{"formula": "HfZr2NbN4", "sg": "R3m", "xc": "DFT (PBEsol)", "conventional cell volume (hexagonal axes) [Å³]": 272.7, "number of formula units Z": 3}
{"formula": "cubic gallium(III) nitride", "xc": "MACE-MPA-0 (machine-learned potential)", "volume of the unit cell (Z = 4) [Å³]": 93.44}
{"formula": "W2RuNi", "sg": "P4/mmm", "xc": "DFT (PBEsol)", "cell volume V (Z = 1) [Å³]": 54.90, "volume per atom [Å³]": 13.73}
{"formula": "Co3 Fe1 Mn1 Ni3", "sg": "P4mm", "xc": "r2SCAN+rVV10", "unit-cell volume [Å³]": 88.64, "number of formula units Z": 1, "volume per atom [Å³]": 11.08}
{"formula": "As4 K4 Mg2 Ni1 Ti1", "sg": "I222", "xc": "DFT (r2SCAN)", "conventional cell volume (24 atoms) [Å³]": 596.6, "volume per atom [Å³]": 24.86}
{"formula": "N1 W3 Zr3", "sg": "Fd-3m", "xc": "DFT (r2SCAN)", "unit-cell volume [Å³]": 1898, "number of atoms in the cell": 112}
{"formula": "In2 N1 Ti6", "sg": "I4/mmm", "xc": "DFT (r2SCAN)", "conventional cell volume (Z = 2) [Å³]": 290.7, "volume per atom [Å³]": 16.15}
{"formula": "Ag3 Au2", "sg": "I4/mmm", "xc": "DFT (r2SCAN)", "conventional cell volume [Å³]": 173.8, "number of atoms in the cell": 10}
{"formula": "C7H5KOS (potassium thiobenzoate)", "sg": "C2/c", "xc": "r2SCAN+rVV10", "volume of the unit cell (Z = 8) [Å³]": 1432}
{"formula": "Cd4 Mg1 S1 Te4", "sg": "Cm", "xc": "DFT (r2SCAN)", "unit cell volume [Å³]": 652.5, "number of formula units Z": 2}
{"formula": "B1 In1 Ni1 Rh2", "sg": "P4/mmm", "xc": "PET-OMat-S (machine-learned potential)", "volume of the unit cell [Å³]": 67.30, "number of formula units Z": 1}
{"formula": "Au4 Cr3 Pt1", "sg": "Cmmm", "xc": "DFT (r2SCAN)", "remark": "not the ground state", "unit cell volume [Å³]": 265.8, "number of formula units Z": 2, "volume per atom [Å³]": 16.61}